First-principles data

| Crystal | Space group | Theory | Remark | Result | observed |
|---|---|---|---|---|---|
| K3SnSb3 | Cm, #8 | r²SCAN+rVV10 | - | energy above hull 14 meV/atom; cohesive energy 2.58 eV/atom; density 3.83 g/cm³; formation energy with spin-orbit coupling -0.495 eV/atom | - |
| AgGeH2F8 | P-1, #2 | r²SCAN+rVV10 | - | energy above hull 60 meV/atom; cohesive energy 3.53 eV/atom; density 4.04 g/cm³ | - |
| BaMg2Se3 | Immm | r²SCAN+rVV10 | - | energy above hull 34 meV/atom; cohesive energy 4.08 eV/atom; density 4.48 g/cm³ | - |
| CeP7 | P2_1/c, #14 | r²SCAN | - | energy above hull 0.0 meV/atom; cohesive energy 3.95 eV/atom; density 3.66 g/cm³ | - |
| C10H2N4O8Pb3 | C2/c, #15 | r²SCAN+rVV10 | - | energy above hull 138 meV/atom; cohesive energy 5.59 eV/atom; density 4.43 g/cm³; formation energy with spin-orbit coupling -0.632 eV/atom | - |
| C10H6Cu3N16O4 | P2_1/c, #14 | r²SCAN+rVV10 | - | energy above hull 362 meV/atom; cohesive energy 4.89 eV/atom; density 2.38 g/cm³ | - |
| NaV4O8 | Cm, #8 | r²SCAN+U | - | energy above hull 47 meV/atom; density 4.07 g/cm³ | - |
| In3(BF4)F2 | Cmcm, #63 | r²SCAN+rVV10 | - | energy above hull 74 meV/atom; cohesive energy 4.28 eV/atom; density 4.19 g/cm³ | - |
| C9H14N4O3 | Pc, #7 | r²SCAN+rVV10 | - | energy above hull 274 meV/atom; cohesive energy 4.53 eV/atom; density 1.48 g/cm³ | - |
| RbK(OH)Cl | P2_1/m, #11 | r²SCAN | - | energy above hull 19 meV/atom; cohesive energy 3.35 eV/atom; density 2.63 g/cm³ | - |
| Ba3In2F12 | P4/mbm, #127 | r²SCAN | - | energy above hull 0.0 meV/atom; cohesive energy 4.87 eV/atom; density 5.61 g/cm³ | - |
| Ce4HfO10 | R-3m | r²SCAN | - | energy above hull 38 meV/atom; cohesive energy 7.07 eV/atom; density 7.74 g/cm³; formation energy with spin-orbit coupling -3.699 eV/atom | - |
| RbNaMoO4 | P2_1/m, #11 | r²SCAN | - | energy above hull 57 meV/atom; cohesive energy 4.89 eV/atom; density 3.35 g/cm³ | - |
| Y3Si6N11 | P4bm, #100 | r²SCAN | - | energy above hull 0.0 meV/atom; cohesive energy 6.19 eV/atom; density 4.12 g/cm³ | - |
| CuAlP2S6 | R3, #146 | r²SCAN+rVV10 | - | energy above hull 3 meV/atom; cohesive energy 3.89 eV/atom; density 2.90 g/cm³ | - |
| Tl2InAlF6 | R-3, #148 | r²SCAN | - | energy above hull 46 meV/atom; cohesive energy 4.23 eV/atom; density 6.53 g/cm³; formation energy with spin-orbit coupling -2.645 eV/atom | - |
| C18H10Br2N2O4 | P2_1/c, #14 | r²SCAN+rVV10 | - | energy above hull 320 meV/atom; cohesive energy 5.31 eV/atom; density 2.09 g/cm³ | - |
| nickel gallium oxide (NiGa2O4) | Imma, #74 | r²SCAN+U | - | energy above hull 6 meV/atom; density 6.16 g/cm³ | - |
| Cs2HoLuS4 | P-3m1, #164 | r²SCAN+rVV10 | 4f levels left out | energy above hull 1 meV/atom; density 5.50 g/cm³ | - |
| C5H18B9N | P-1, #2 | r²SCAN+rVV10 | - | energy above hull 200 meV/atom; cohesive energy 4.38 eV/atom; density 1.11 g/cm³ | - |
| Rb2NaNpS4 | P2/m, #10 | r²SCAN+rVV10 | - | energy above hull 62 meV/atom; cohesive energy 4.02 eV/atom; density 4.27 g/cm³; formation energy with spin-orbit coupling -1.526 eV/atom | - |
| Tl2LaYSe4 | P2/m, #10 | r²SCAN+rVV10 | - | energy above hull 9 meV/atom; cohesive energy 4.63 eV/atom; density 6.56 g/cm³; formation energy with spin-orbit coupling -1.580 eV/atom | - |
| Ti2I3Cl3 | Amm2 | r²SCAN+U+rVV10 | - | energy above hull 49 meV/atom; density 3.81 g/cm³; formation energy with spin-orbit coupling -1.361 eV/atom | - |
| KHgAlBr4 | Imma | r²SCAN+rVV10 | - | energy above hull 112 meV/atom; cohesive energy 2.85 eV/atom; density 3.87 g/cm³; formation energy with spin-orbit coupling -1.220 eV/atom | - |
| paraguanajuatite (bismuth triselenide) | - | r²SCAN+rVV10 | - | energy above hull 0.0 meV/atom; cohesive energy 3.08 eV/atom; density 7.48 g/cm³; formation energy with spin-orbit coupling -0.335 eV/atom | cohesive energy = 2.62 eV per atom (heats of formation), density = 7.27 g/cm³ (solid at its melting point), formation enthalpy = -145.5 kJ/mol (298.15 K) |
| SrCdAs2O7 | P-1, #2 | r²SCAN | - | energy above hull 0.0 meV/atom; cohesive energy 4.46 eV/atom; density 5.09 g/cm³ | - |
| Ag2CdSBr2 | Cmc2_1, #36 | r²SCAN+rVV10 | - | energy above hull 82 meV/atom; cohesive energy 2.78 eV/atom; density 5.65 g/cm³ | - |
| KPbCl3 | Cmcm, #63 | r²SCAN+rVV10 | - | energy above hull 26 meV/atom; cohesive energy 3.38 eV/atom; density 3.96 g/cm³; formation energy with spin-orbit coupling -1.721 eV/atom | - |
| Cs3Sm(PO4)2 | P-3m1, #164 | r²SCAN | 4f levels left out | energy above hull 0.0 meV/atom; density 4.82 g/cm³ | - |
| SrBO2(OH) | P2_1/c, #14 | r²SCAN | - | energy above hull 0.0 meV/atom; cohesive energy 5.69 eV/atom; density 3.42 g/cm³ | - |
| KAuTe | Pmma, #51 | r²SCAN+rVV10 | - | energy above hull 13 meV/atom; cohesive energy 3.13 eV/atom; density 6.13 g/cm³; formation energy with spin-orbit coupling -0.702 eV/atom | - |
| Ra2InNbO6 | Fm-3m, #225 | r²SCAN | - | energy above hull 0.0 meV/atom; cohesive energy 5.70 eV/atom; density 8.48 g/cm³; formation energy with spin-orbit coupling -2.822 eV/atom | - |